Simulation summary

NaHF2 (space group R-3m)
functional: r2SCAN+rVV10
cell volume V (hexagonal axes): 136.8 Å³
number of atoms in the cell: 12
volume per atom: 11.40 Å³

Po<sub>2</sub>S<sub>11</sub>Se<sub>11</sub>W<sub>12</sub> (space group Cm, no. 8)
functional: r2SCAN+D4
unit cell volume: 1461 Å³
number of atoms in the cell: 72

Pt<sub>2</sub>Sc<sub>3</sub>Zn (space group P-3m1, no. 164)
functional: DFT (r2SCAN)
volume of the conventional unit cell (Z = 1): 107.7 Å³

Li6PAs (space group P-6m2)
functional: DFT (PBE)
cell volume V: 124.2 Å³
number of atoms in the cell: 8